C14H8N2 (space group P21/c); r²SCAN+rVV10; unit cell volume (48 atoms) 446.4 Å³
InSbSe2Te (space group Cm); r²SCAN+D3(BJ); unit cell volume 280.8 Å³; number of formula units Z 2